Calculated properties

Compound & Symmetry & System & Functional & Remark & Result \\
\hline
Ni2Ti3V(PO4)6 & P1 & - & r²SCAN+U shifted to the HSE06 gap & - & calculated absorption onset relative to the band gap 0.00 eV; E$_{onset}$ (direct absorption, α = 10/μm) 1.54 eV; absorption coefficient at 589 nm from direct transitions 0.00 per μm; ideal solar cell efficiency for a 0.5 μm thick absorber with direct absorption only 15.5 % \\
Rb$_2$Pb$_4$O$_7$ & P-1 & (01-1) facet, top layer 2 Rb, then O, from the bulk band edges & HSE & - & VBM depth below vacuum 4.21 eV \\
LaTiTa$_3$O$_{11}$ & C2 & - & r²SCAN & - & E$_{coh}$ (SOC) 7.21 eV/atom \\
NbNiOs & P6$_3$/mmc & - & r²SCAN & - & compression modulus 284 GPa \\
dizirconium carbide & R-3m & - & r²SCAN & - & absorption cross section per particle volume (C$_{abs}$/V) for a small sphere immersed in water, 400 to 700 nm 19 μm²/μm³; absorption cross section per particle volume (C$_{abs}$/V) for a small sphere immersed in water, 700 to 1350 nm 6.9 μm²/μm³ \\
Mg$_3$H$_4$O & R-3m & - & HSE & - & calculated E$_{gap}$ 5.61 eV \\
Y$_2$Mn$_2$C$_3$ & C2/m & - & r²SCAN with spin–orbit coupling & - & μ$_{orb}$ of Mn (spins ∥ [0.26 0 1]) -0.003 μB; m$_{orb}$(Mn) for M ∥ b 0.000 μB \\
AgHfCl$_6$ & C2/m & - & r²SCAN+rVV10 & - & zz component of the Ag electric-field-gradient tensor in its principal axis system -3.77 ×10²¹ V/m²; Ag-site field-gradient asymmetry parameter 0.17; zz component of the Hf electric-field-gradient tensor in its principal axis system -23.9 ×10²¹ V/m²; Hf-site field-gradient asymmetry parameter 0.13; magnitude of e²qQ/h at the Hf site 1948 MHz; highest nuclear quadrupole resonance frequency of hafnium 417 MHz \\
Rb$_3$Sm$_2$TmTe$_6$ & C2/m & - & r²SCAN+rVV10 shifted to the HSE06 gap & - & long-wavelength limit of the optical refractive index n$_∞$ 2.48; high-frequency dielectric constant ε$_∞$ 6.13; n(589 nm) 2.78; zero-frequency electronic birefringence Δn(0) 0.161; Δn at 589 nm 0.294; E$_{onset}$ (direct absorption, α = 1/μm) 2.80 eV \\
In2Al5As4P3 & R3m & at 2 GPa & MS1 & - & calculated E$_{gap}$ 1.02 eV \\
Ca6AlN5 & P63/mcm & holes & r²SCAN with spin–orbit coupling & The undoped crystal's own electrons and holes change the coefficient by 10 μV/K or more up to 10¹⁹ per cm³ at 900 K, and the second set's often at heavier doping and lower temperature too. Those values, of which some even have their sign reversed, hang on the gap, and on giving electrons and holes the same relaxation time. r2SCAN usually makes a gap too narrow & peak τ-scaled power factor σS²/τ at 300 K 9.9 ×10¹⁰ W/(m K² s); peak τ-scaled power factor σS²/τ at 600 K 14 ×10¹⁰ W/(m K² s); peak τ-scaled power factor σS²/τ at 900 K 15 ×10¹⁰ W/(m K² s) \\
YMg2Al9 & R-3m & - & r²SCAN & - & zz component of the Y electric-field-gradient tensor in its principal axis system 4.72 ×10²¹ V/m²; Y-site field-gradient asymmetry parameter 0.00; zz component of the Mg electric-field-gradient tensor in its principal axis system -0.07 ×10²¹ V/m²; Mg-site field-gradient asymmetry parameter 0.00; magnitude of e²qQ/h at the Mg site 0.339 MHz; highest nuclear quadrupole resonance frequency of magnesium 0.102 MHz \\